Simulation summary

We ran r²SCAN on Y2MgO4 [P21/m, #11] and found that its cell volume V is 361.8 Å³ and its number of atoms in the cell is 28.
We ran PET-OMat-S (machine-learned potential) on Rh3Ni [Pm-3m, #221] and found that its cell volume V (4 atoms) is 53.51 Å³.
When Ba3ZnP2O [P4/mmm, #123] is calculated with r²SCAN, the cell volume V (7 atoms) is 218.6 Å³ and the volume per atom is 31.23 Å³.
We ran PBEsol on InGa2P2As [Cm, #8] and found that its cell volume V (Z = 2) is 271.1 Å³.